1. Al2PAs (R3m): PET-OMat-S+D3(BJ) (machine-learned potential) unit-cell volume (hexagonal axes) 257.6 Å³, number of atoms in the cell 12
2. C3H6P2O3 (Pmn21): r2SCAN+D4 unit-cell volume (Z = 2) 300.4 Å³, volume per atom 10.73 Å³
3. InGaO3 (P61, no. 169): r2SCAN unit-cell volume 475.5 Å³, number of atoms in the cell 30, volume per atom 15.85 Å³
4. A-type scandium oxide: r2SCAN unit-cell volume 54.94 Å³, number of atoms in the cell 5
5. D022 niobium trialuminide (I4/mmm, no. 139): r2SCAN unit-cell volume (Z = 2) 126.1 Å³
6. ordered Sr0.6Ca0.4O (P21/m, no. 11): r2SCAN unit-cell volume 315.8 Å³, number of atoms in the cell 20
7. PbHgBr2I2 (C2/m, no. 12): MACE-MPA-0+D3(BJ) (machine-learned potential) unit-cell volume 424.8 Å³, number of atoms in the cell 12, volume per atom 35.40 Å³
8. SrAuO2 (P4/mmm, no. 123): r2SCAN unit-cell volume 60.67 Å³, number of atoms in the cell 4
9. Cd3ZnO4 (Pmn21, no. 31): r2SCAN+rVV10 unit-cell volume 237.6 Å³, number of formula units Z 2
10. chalcopyrite copper gallium sulfide (I-42d, no. 122): PET-OMat-S (machine-learned potential) unit-cell volume 305.7 Å³, number of formula units Z 4, volume per atom 19.11 Å³
11. ZrSnSe4 (P-3m1, no. 164): LDA unit-cell volume (Z = 1) 143.6 Å³
12. Sr3Y8CuF32 (Pm): r2SCAN0 unit-cell volume 585.6 Å³, number of formula units Z 1, volume per atom 13.31 Å³
13. Mg4Si3As6Te (R3): r2SCANh unit-cell volume (hexagonal axes, Z = 3) 1026 Å³, volume per atom 24.42 Å³
14. NaBeSb (P63/mmc): r2SCAN unit-cell volume (Z = 2) 138.9 Å³
15. LiMnF4 (R3, no. 146): r2SCAN+U unit-cell volume (hexagonal axes, 54 atoms) 841.3 Å³
16. SnSi5 (P3m1, no. 156): r2SCAN unit-cell volume 133.9 Å³, number of formula units Z 1
17. molybdenum monoarsenide (I41md, no. 109): PBEsol unit-cell volume (Z = 4) 127.3 Å³
18. Pb6IrO (P-31m): r2SCAN+rVV10 unit-cell volume 208.2 Å³, number of formula units Z 1
19. VO2 (P21/c): r2SCAN+rVV10 unit-cell volume (Z = 4) 130.4 Å³, volume per atom 10.87 Å³
20. CsGdSeS (P2/m): PBEsol unit-cell volume (8 atoms) 242.4 Å³, volume per atom 30.30 Å³
21. PbGe (F-43m, no. 216): PET-OMAD-S (machine-learned potential) unit-cell volume (Z = 4) 252.8 Å³, volume per atom 31.60 Å³
22. LiSi8 (Amm2): r2SCAN unit-cell volume 331.6 Å³, number of formula units Z 2
23. BaSrHfO4 (Pnma, no. 62): HSEsol unit-cell volume (Z = 4) 435.4 Å³
24. NbSn3S8 (P-3m1): LDA unit-cell volume (12 atoms) 255.6 Å³